{"formula": "Ba4ZnIn", "sg": "P4/mmm, no. 123", "xc": "r²SCAN+rVV10", "colour CIELAB (L*)": 78, "colour CIELAB (a*)": 0.00, "colour CIELAB (b*)": 10, "colour CIELAB (C*)": 10}
{"formula": "face-centered cubic Ag(111)/cubic AlP(111)A junction", "xc": "r²SCAN+rVV10", "shortest distance across [Å]": 2.60, "interface dipole [eV]": 0.476}
{"formula": "MgNi", "sg": "Pm-3m, no. 221", "xc": "r²SCAN", "electrons per atom (filled shells, Ni 3d)": 9.1, "band centre from the Fermi level (filled shells, Ni 3d) [eV]": -1.69}
{"formula": "Fe3CoP4", "sg": "Pm, no. 6", "xc": "r²SCAN", "net moment [μB per atom]": 0.07}
{"formula": "HfPN3", "sg": "C2/c, no. 15", "xc": "r²SCAN", "electron Frohlich coupling": 1.44, "electron polaron binding [meV]": 113, "electron polaron mass [m_e]": 1.1, "hole Frohlich coupling": 1.81, "hole polaron binding [meV]": 145, "hole polaron mass [m_e]": 2.0}
{"formula": "TlAg2AsSe4", "sg": "I222, no. 23", "xc": "r²SCAN+rVV10", "interband ε2 (0.5 eV)": 0.11, "interband ε2 (0.75 eV)": 0.24, "interband ε2 (1 eV)": 0.78, "interband ε2 (1.25 eV)": 1.6, "interband ε2 (1.5 eV)": 2.7, "interband ε2 (2 eV)": 4.8}
{"formula": "MgAg2Ga2", "sg": "C2/m", "xc": "r²SCAN", "states at the Fermi level [per eV per atom]": 0.31}
{"formula": "K2Al2Sb3", "sg": "P21/c, no. 14", "xc": "r²SCAN+rVV10", "mean electron mass [electron masses]": 0.46}
{"formula": "BaPbZr2O6", "sg": "Amm2, no. 38", "xc": "revTPSS", "remark": "doubtful", "mean electron mass [electron masses]": 0.68}
{"formula": "SiTe (silicon monotelluride)", "sg": "Cm, no. 8", "xc": "r²SCAN + SOC", "remark": "The undoped crystal's own electrons and holes change the coefficient by 10 μV/K or more up to 10¹⁸ per cm³ at 600 K and up to 10¹⁹ at 900 K, and the second set's often at heavier doping and lower temperature too. Those values, of which some even have their sign reversed, hang on the gap, and on giving electrons and holes the same relaxation time. r2SCAN usually makes a gap too narrow. HSE06 gives these bands a gap of 0.92 eV", "undoped Seebeck coefficient (third, 300 K) [μV/K]": -368, "undoped Seebeck coefficient (third, 600 K) [μV/K]": -241, "undoped Seebeck coefficient (third, 900 K) [μV/K]": -285}
{"formula": "Sc2ZrInN", "sg": "P4/mmm, no. 123", "xc": "r²SCAN", "nearest neighbours (Sc–N) [Å]": 2.23, "nearest neighbours (Zr–N) [Å]": 2.25, "nearest neighbours (Zr–In) [Å]": 3.15}
{"formula": "ordered Sn0.3Ge0.7", "sg": "R3m, no. 160", "xc": "GGA-PBEsol", "lowest optical phonon at the zone centre (negative if imaginary) [cm⁻¹]": 29.12}
{"formula": "RbHoSe2", "sg": "R-3m", "case": "at 300 K", "xc": "r²SCAN+rVV10", "lattice thermal conductivity [W/(m K)]": 3.4, "isotopically pure lattice thermal conductivity [W/(m K)]": 3.5, "lattice thermal conductivity in 100 nm grains [W/(m K)]": 2.6, "lattice thermal diffusivity [mm²/s]": 2.5, "isochoric heat capacity [MJ/(m³ K)]": 1.36, "heat capacity weighted anharmonic linewidth percent of frequency": 1.2}
{"formula": "Ba3TiO5", "sg": "I4/mcm, no. 140", "xc": "r²SCAN", "density [g/cm³]": 5.64, "energy above competing phases [meV/atom]": -7, "cohesive energy [eV/atom]": 5.95}
{"formula": "Zn2VSe4", "sg": "I-4, no. 82", "xc": "optPBE-vdW", "density of states within about 0.4 eV of the Fermi level [states/eV per atom]": 0.312, "spin polarisation near the Fermi level [%]": 95.22, "largest spin moment on one atom [μB]": 1.086}
{"formula": "Sm3InO", "sg": "Pm-3m", "xc": "r²SCAN", "volume [Å³ per atom]": 25.2}